First-principles data

MgAlB4 in P6/mmm (m/n superlattice, m = 1, n = 1) was studied in OFR2, where its electronic DOS in a window of about ±0.4 eV centered on the Fermi energy equals 0.114 states/eV per atom. Within r2SCAN+rVV10, ErMg(100) (Pm-3m)/InN(11-20) (P6_3mc) (remark: this method failed a lab check: work of separation) is found to have a W_sep of 3.55 J m⁻².